DFT results

| Formula | Space group | System | Method | Result | measured |
|---|---|---|---|---|---|
| Sr2Cu(PO4)2 | C2/m | - | r2SCAN | percentage change in lattice constant a for a volume change of 1% 0.30; percent change in lattice parameter b per 1% change in volume 0.21; relative change in cell parameter c (%) for a relative volume change of 1% 0.46 | - |
| Tl₂BiW₃O₁₂ | R3̄m, #166 | - | r2SCAN | EFG tensor eigenvalue Vzz for W -15.5 ×10²¹ V/m²; EFG asymmetry parameter η at the W site 0.88 | - |
| Ge₂SiC | Pmm2, #25 | -1.5% biaxial strain in the (001) plane | PBEsol | average DOS within approximately ±0.2 eV of the Fermi level 0.224 states/eV per atom; average Fermi velocity 9.218 10⁵ m/s; directionally averaged bare plasma frequency 6.059 eV; mean ρ0 × λ over crystal directions 13.61 10⁻¹⁶ Ω m² | - |
| Ti₂S | Pnnm, #58 | - | PBEsol | electrical resistivity along the a axis at 300 K 110 uOhm cm; ρ (I ∥ b) at 300 K 98 uOhm cm; c-axis resistivity at 300 K 60 uOhm cm | resistivity = 300 μΩ cm (293 K) |
| Fe₂AsSe₃ | Pm, #6 | compare: mixture | BEEF-vdW | energy of formation ΔEf at the BEEF-vdW level -0.215 eV per atom; BEEF-vdW ensemble standard deviation of the formation energy 0.115 eV per atom; uncertainty in the energy above the competing-phase mixture 110 meV per atom; fraction of the ensemble in which it is lower in energy than the mixture of competing phases 41 % | - |
| Cr₃AlB₄ | Pmmm, #47 | - | r2SCAN | chromium 3d density of states at the Fermi energy per eV per chromium atom 0.48; aluminum 3p density of states at the Fermi energy per eV per aluminum atom 0.025; boron 2p density of states at the Fermi energy per eV per boron atom 0.033 | - |
| Mn₂WO₅ | P1̄, #2 | - | r2SCAN+U | max. atomic moment 4.13 μ_B; μ0M 0.00 T; magnetic energy difference ΔE = E_other − EFM (lowest-energy other order) -30 meV per magnetic atom | - |
| CaMgTl₂Cl₆ | R3̄, #148 | - | r2SCAN+rVV10+SOC | calculated smallest direct gap 4.417 eV | - |
| BaZn₂Sn₂ | P4/nmm, #129 | - | r2SCAN | Ba 5p orbital occupancy per atom 6.0; band center ε_5p − EF of occupied Ba states -13.94 eV; Zn 3d orbital occupancy per atom 10; band center ε_3d − EF of occupied Zn states -7.65 eV; Sn 5s orbital occupancy per atom 1.7; band center ε_5s − EF of occupied Sn states -7.39 eV | - |
| Ba₄Ag₃Ge₂₀ | Pm3̄n, #223 | - | r2SCAN+rVV10 | formation energy per atom -0.31 eV per atom | - |
| rhombohedral perovskite BiAlO₃ | - | - | r2SCAN+rVV10 | atomic volume 11.0 Å³/atom | - |
| MgMn₄Cr₂O₁₂ | C2, #5 | - | r2SCAN+U+rVV10 shifted to the HSE06 gap | long-wavelength refractive index 2.32; high-frequency dielectric constant ε∞ 5.38; n(589 nm) 2.47; long-wavelength Δn 0.402; birefringence Δn at 589 nm 0.484; Abbe coefficient 9.5 | - |
| CaY₂ZrO₆ | R3, #146 | Zr vacancy defect (VZr), in the growth that favours it most | r2SCAN with HSE06 band edges | defect formation energy with EF halfway between the VBM and CBM 2.76 eV | - |
| Au₂Sb | Fm3̄m, #225 | - | LDA | formation energy per atom 0.08 eV per atom | - |
| RbAu(SeO₄)₂ | C2/m, #12 | at 300 K | r2SCAN | percentage ratio of third-order to harmonic forces under classical thermal sampling 16 | - |
| (001) Co₃B surface | I4/mcm, #140 | slab: large | RPBE | ΔE_N (RPBE) -0.71 eV; ΔE_O (RPBE) -0.46 eV; RPBE adsorption energy of N relative to that of O -0.25 eV | - |